Computed values

NbInO2 (No. 166) was studied in vdW-DF-C09, where its electronic density of states near the Fermi level (within about 0.2 eV) equals 0.472 states/eV per atom and its mean carrier speed at the Fermi energy equals 4.887 10⁵ m/s.
a rhombohedral PdCoO2(01-12)/cubic ScSb(100) stack was studied in r2SCAN+rVV10, where its work of separation W_sep equals 1.63 J m-2, its shortest distance across the interface equals 1.99 Å and its contact potential difference equals 0.77 eV.
Within r2SCAN with spin–orbit coupling, La2FeRuSi2 (No. 115) is found to have a magnetic anisotropy energy density of -0.25 MJ/m³ and a magnetocrystalline anisotropy energy of -0.19 meV per magnetic atom.
Within r2SCAN, Y4CoAu3 (P4/mmm) is found to have a DOS(EF) (with SOC) of 0.52 per eV per atom.
Within r2SCAN+rVV10, C2H4O6P2Sn2 (P21/c) is found to have an average QTAIM atomic volume of Sn of 24.4 Å³, an average QTAIM atomic volume of H of 6.0 Å³, an average QTAIM atomic volume of C of 10.5 Å³, an average QTAIM atomic volume of P of 3.4 Å³ and an average QTAIM atomic volume of O of 15.7 Å³.
Ag2ZnAuCl6 (No. 1) was studied in r2SCAN+rVV10, where its ΔE to next VB (same spin) equals 0.60 eV.
Within r2SCAN, Fe3Co4Ge2 (No. 164) is found to have a lightness (L*) of 79, a color coordinate a* of -2 and a b* (CIELAB color) of 5.
NiGe (No. 129) ((110)-plane biaxial strain: -1.5%) was studied in HSE06, where its frequency of the lowest Γ-point optical mode (negative values denote imaginary frequencies) equals 122.5 cm⁻¹.
VNi6Ge (No. 123) was studied in r2SCAN, where its absorption cross section per particle volume (C_abs/V) for a small sphere immersed in water, 400 to 700 nm equals 11 μm²/μm³ and its absorption cross section per particle volume (C_abs/V) for a small sphere immersed in water, 700 to 1350 nm equals 2.4 μm²/μm³.
Within GAM, Ga2SbS4 (I4/m) is found to have an E_form of -0.37 eV per atom.
BaSr2Si3O9 (No. 2) (calculated at 300 K) was studied in r2SCAN, where its lattice thermal conductivity along the a axis equals 1.4 W/(m·K), its lattice contribution to the b-axis thermal conductivity equals 1.4 W/(m·K) and its κ_lat (c axis) equals 1.5 W/(m·K).
Ba3SbBO3 (P63/mmc) was studied in r2SCAN+rVV10, where its rms thermal displacement of O atoms parallel to c at 298 K equals 0.132 Å and its root-mean-square displacement of oxygen perpendicular to the c axis at 298 K equals 0.088 Å.
Within r2SCAN, a neutral N vacancy in La2N2Te (C2/c) (N-rich) is found to have a formation energy E_f of 1.54 eV.
A vacancy on the Cd sublattice in AgCdInS3 (No. 8) (Δμ at the growth limit of lowest defect ΔHf) was studied in r2SCAN+rVV10 with HSE06 band edges, where its formation energy at the VBM for charge state -2 equals 2.90 eV.
Lu-site Er in scheelite LuNbO4 (Δμ at the growth limit of lowest defect ΔHf) was studied in r2SCAN with HSE06 band edges (remark: further charges may be stable), where its energy of defect formation with the Fermi level at the gap centre equals 0.07 eV.
Within r2SCAN, Mn2Pd9Sb (No. 123) is found to have a compression modulus of 162 GPa.
A vacancy on the Ga sublattice in Zn2GaPN4 (No. 82) was studied in HSE06, where its charge-state transition level (0/−1) referenced to the VBM equals 1.48 eV, its charge-state transition level (0/−1) under the CBM equals 2.40 eV, its charge-state transition level (−1/−2) referenced to the VBM equals 1.51 eV, its charge-state transition level (−1/−2) under the CBM equals 2.37 eV, its charge-state transition level (−2/−3) referenced to the VBM equals 2.11 eV and its charge-state transition level (−2/−3) under the CBM equals 1.77 eV.
Within r2SCAN, AuAlS2 (No. 15) (remark: without LO-TO splitting) is found to have a highest-frequency Γ mode without LO–TO splitting of 451 cm⁻¹.
A (110)-oriented surface of BaCoF4 (No. 9) (F-terminated, with Ba and F beneath, from the bulk band edges) was studied in r2SCAN+U, where its surface ionization energy equals 5.04 eV.
ordered W0.625Mo0.375 (No. 115) was studied in PBEsol, where its intrinsic resistivity at 300 K equals 15.9 μΩ·cm.
Within r2SCAN with HSE06 band edges, Zr-site Al in Zr3SiO8 (No. 121) (4d position, fractional coordinates 0, 0.5, 0.25) is found to have a no-phonon line energy for electron trapping by the defect in charge state 0 of 4.76 eV, a Franck–Condon shift for electron capture at charge 0 of 1.28 eV, an average phonon energy for electron capture in charge state 0 of 54 meV, a lower limit on the Huang–Rhys factor for electron capture by a center of charge 0 of 23.6, a classical barrier for electron capture by multiphonon emission at a center of charge 0 of 2.36 eV and an Eem (radiative e⁻ capture, initial charge 0) of 3.48 eV.
The 237Np Mössbauer effect in SrNpHfO6 (No. 163) was studied in r2SCAN, where its δ(Np) relative to NpAl2 equals -60 mm/s.
Within r2SCAN, Y4Mg3Bi (No. 166) is found to have a DOS(EF) (with SOC) of 0.70 per eV per atom.
Within PBEsol, Sc3GaSe4Te2 (No. 5) is found to have a mean separation ⟨d⟩ between scandium and its 6 closest neighbors of 2.743 Å and a mean separation ⟨d⟩ between gallium and its 6 closest neighbors of 2.683 Å.
amorphous cobalt-molybdenum-boron (73 at.% Co, 11 at.% Mo and 16 at.% B) was studied in r2SCAN (remark: a learned potential made the glass), where its density ρ equals 8.706 g/cm³, its CN_avg equals 12.125, its mean bond distance equals 2.464 Å and its per-atom formation energy equals 0.096 eV per atom.
Within r2SCAN+U, BaMn(BO3)2 (No. 148) (calculated at 300 K) is found to have a median heat-carrier speed in the most thermally conductive direction of 2.6 km s⁻¹ and a median lifetime of heat-carrying phonons along the direction of highest thermal conductivity of 9.1 ps.
Mn3Ti3S8 (No. 166) was studied in r2SCAN, where its rigidity modulus equals 29.1 GPa, its modulus of elasticity equals 77.7 GPa, its Poisson ratio (ν) equals 0.34, its density ρ equals 3.47 g/cm³, its bulk modulus (K) equals 78.6 GPa and its universal elastic anisotropy (AU) equals 0.63.
Hole transport in Ba2Zn2O2TeSe (No. 156) was studied in r2SCAN with spin–orbit coupling, where its Seebeck coefficient at 600 K and a carrier concentration of 1e+18 cm⁻³ equals 487 μV K⁻¹, its Seebeck coefficient at 600 K and a carrier concentration of 1e+19 cm⁻³ equals 289 μV K⁻¹ and its Seebeck coefficient at 600 K and a carrier concentration of 1e+20 cm⁻³ equals 103 μV K⁻¹.
Bi2PoTe2 (No. 166) was studied in rev-vdW-DF2, where its net magnetic moment μ equals 0.00 μB/atom.
PbS3O10 (No. 60) was studied in r2SCAN, where its zz component of the Pb electric-field-gradient tensor in its principal axis system equals 5.11 ×10²¹ V/m² and its quadrupole asymmetry parameter for lead equals 0.50.
HfMnAl (Amm2) was studied in r2SCAN, where its density ρ equals 8.69 g/cm³, its signed distance to the hull of all other phases (positive above) equals 1 meV atom⁻¹, its cohesion energy equals 4.78 eV per atom and its N(EF) equals 0.61 per eV per atom.
Measurements on BaSiO3 (P212121) find a density of 4.4 g/cm³. BaSiO3 (No. 15) was studied in r2SCAN, where its convex hull distance ΔE_hull equals 0.0 meV atom⁻¹, its cohesion energy equals 6.29 eV per atom and its density ρ equals 4.14 g/cm³.